Computed values

With MS1, we obtain for Ga(Si) in Ir₂Si (Pnma, No. 62) (1 of 8 replaced) a density of electronic states g(E) within roughly 0.4 eV on either side of the Fermi level of 0.458 states/eV per atom. Calculations on KInCl₃ (R3, No. 146) with PBEsol yield a K0 of 19 GPa. With r2SCAN, we obtain for LaCu₂Al₂ (I4/mmm, No. 139) a reflectance at 450 nm of 52 %, a reflectance at 550 nm of 43 %, a reflectance at 633 nm of 54 % and a reflectance at 650 nm of 57 %. Calculations on the MnGa₃ (1 0 0) surface (P4₂/mnm, No. 136) (film thickness 9.2 Å) with r2SCAN (remark: doubtful) yield a work function φ of 3.95 eV. With r2SCAN+rVV10, we obtain for the cubic BaSnO₃(110)/δ-UO₃(110) interface, fit 2 a work of interfacial separation of 2.49 J/m², a shortest film–substrate distance of 2.05 Å and an interface dipole potential of -0.257 eV. Calculations on C₁₂H₁₆ClCuN₄O₅ (P-1, No. 2) with r2SCAN+rVV10 yield a volume of 9.8 Å³ per atom. With HSE06, we obtain for ThMgAsN (P3m1) a calculated direct gap Eg^dir of 2.26 eV. Calculations on Y2GeSi (P21/m) with r2SCAN yield a volumetric mass density of 5.20 g/cm3, an E_compound − E_competing phases of 7 meV atom⁻¹, an energy of cohesion of 5.13 eV per atom and a total DOS at the Fermi energy of 0.46 per eV per atom. Calculations on ZrBi2 (C2/m) with r2SCAN+rVV10 yield a Drude plasma frequency of 2.58 eV, an RMS Fermi velocity of 4.83 ×10⁵ m/s, a ρ0 × λ of 38.0 ×10⁻¹⁶ Ω m², a minimum plasma frequency of 2.20 eV, a largest principal plasma frequency of 3.20 eV and a product of resistivity and electron mean free path along the most favourable axis of 26.5 ×10⁻¹⁶ Ω m². Calculations on the Oᵢ-Oᵢ associate in α-quartz silica with PBE0 yield a transition level ε(1+/0) measured from the VBM of 1.19 eV, a transition level ε(0/1-) measured from the VBM of 4.64 eV and a transition level ε(1-/2-) measured from the VBM of 5.63 eV. With HSE06+D3, we obtain for TaNb2Se6H3 (Cm) a calculated Eg of 2.13 eV. Calculations on SrYAuSi₃ (Fmmm, No. 69) with r2SCAN yield a worst-axis ρ0λ of 29.6 ×10⁻¹⁶ Ω m². Calculations on SbAs₃Te₆ (P2₁/m, No. 11) with r2SCAN+rVV10 yield a rigidity modulus of 9 GPa and a Young's modulus of 23 GPa. With r2SCAN, we obtain for K₂SmMoO₄(PO₄) (Ibca, No. 73) (temp. 300 K) a frequency below which phonons contribute 90% of κL in 100 nm grains of 843 cm^-1. With LDA, we obtain for Sc₃ZnO (Pm-3m, No. 221) a lowest ω_opt(Γ) (< 0 if imaginary) of 144.8 cm^-1. With r2SCAN+rVV10 with HSE06 band edges, we obtain for Cuᵢ in chalcostibite copper antimony disulfide (Pnma, No. 62) a no-phonon line energy for hole trapping by the defect in charge state -1 of 0.95 eV, a dFC (hole capture, initial charge state -1) of 0.31 eV, an average phonon energy for hole capture in charge state -1 of 13 meV, a Huang–Rhys factor (lower bound) for hole capture in the -1 charge state of 22.8, a classical barrier height Eb for nonradiative h⁺ capture at q = -1 of 0.34 eV and a vertical emission energy for radiative hole capture by the -1 state of 0.64 eV. Calculations on MnZrO3 (R3c) with r2SCAN+U yield a volume of 12.2 Å³ per atom. Calculations on Y₃Mg₃RhPd₂ (P-62m, No. 189) with r2SCAN yield a reflection dip wavelength λ_dip of 510 nm and a reflectivity at the bottom of the spectral dip of 45 %. Calculations on the (110) surface of Sr2Fe3O3Se2 (Pbam) (ending in half a plane of Fe over Se, from the bulk band edges) with HSE06 yield a surface electron affinity of 2.06 eV. Calculations on Cs₂Au₂Te₅Se (C2, No. 5) with PET-OMat-S (machine-learned potential) yield a G_VRH of 4.01 GPa, a Young's modulus (Voigt–Reuss–Hill average) of 10.58 GPa, a frequency of the highest optical mode at Γ in the computed cell of 182.1 cm^-1, an enthalpy of mixing ΔH_mix from the C2/c end members CsAuSe₃ and CsAuTe₃ of 4.98 meV atom⁻¹, a VRH Poisson's ratio of 0.321 and an aggregate compressional wave velocity VP of 1.625 km s⁻¹. Calculations on TlC₃H₂Se (P-1, No. 2) with r2SCAN yield a formation enthalpy of -0.01 eV per atom. With PBEsol, we obtain for Sr₂RuRhGe₂ (P-4m2, No. 115) a lowest ω_opt(Γ) (< 0 if imaginary) of 104.1 cm^-1, a phonon contribution to the basal-plane electrical resistivity at 300 K of 47.34 micro-ohm cm, a phonon-limited electrical resistivity ρc at 300 K of 35.44 micro-ohm cm, a dimensionless electron–phonon coupling λel-ph of 0.310 and an electron mean free path (EMFP) at 300 K of 5.290 nm. Calculations on C₉H₁₀CoO₉ (P-1, No. 2) with r2SCAN+U+rVV10 yield a total magnetic moment per atom of 0.00 μB/atom. In experiments on TiS2 (P-3m1), the density is 3.21 g/cm³ (polycrystal). Calculations on 1T-titanium disulfide with vdW-DF3-opt2 yield a volumetric mass density of 3.34 g/cm3, an E_compound − E_competing phases of -17 meV atom⁻¹ and a total DOS at the Fermi energy of 0.15 per eV per atom.